Simulation summary

formula & symmetry & method & result \\
\hline
tetragonal NbAs (niobium arsenide) & I4$_{1}$md & HISS & cell volume V (8 atoms) 136.6 Å³ \\
orthorhombic CuBiSrS$_{3}$ & Cmcm & r2SCAN+rVV10 & unit cell volume (Z = 4) 535.2 Å³; volume per atom 22.30 Å³ \\
rhombohedral AlAuSr$_{2}$ & R3m & rev-vdW-DF2 & conventional cell volume (hexagonal axes, Z = 3) 415.3 Å³ \\
trigonal SnTiS$_{2}$Se$_{2}$ & P3m1 & r2SCAN+D3(BJ) & unit cell volume (Z = 1) 136.1 Å³; volume per atom 22.68 Å³ \\
rhombohedral Sn$_{2}$P$_{2}$S$_{6}$ (tin hypothiodiphosphate) & R-3 & r2SCAN+rVV10 & unit cell volume (hexagonal axes) 721.8 Å³; number of formula units Z 3 \\
orthorhombic SiO$_{2}$ (silicon dioxide) & Ama2 & non-SCC DFTB (tight binding) & volume of the conventional unit cell (24 atoms) 339.5 Å³; volume per atom 14.15 Å³ \\
orthorhombic MnSbO$_{4}$ & Pnc2 & r2SCAN+U & conventional cell volume (Z = 2) 130.8 Å³ \\
wurtzite manganese monoxide & - & HSE06 & unit cell volume (4 atoms) 52.76 Å³; volume per atom 13.19 Å³ \\